DFT results

Calculations on the (F_{O} + F_{O}) complex in m-zirconia with HSE06 hybrid DFT yield an E_bind for Fermi level at the host's own trapped hole's level (isolated defects minus complex) of -0.17 eV, an E_bind for Fermi level in the middle of the gap (isolated defects minus complex) of -0.17 eV, an E_bind for Fermi level at the conduction band minimum (isolated defects minus complex) of 0.13 eV and an E_bind for neutral pair from neutral constituents (isolated defects minus complex) of 0.13 eV. Calculations on KTl2PaS4 in P2/m, monoclinic with r²SCAN+rVV10 shifted to the HSE06 gap yield a principal refractive index at 589 nm (axis close to the bc-plane normal) of 2.56, a refractive index at 589 nm for light polarized along b of 2.74 and a refractive index at 589 nm at 9° to the c axis of 3.01.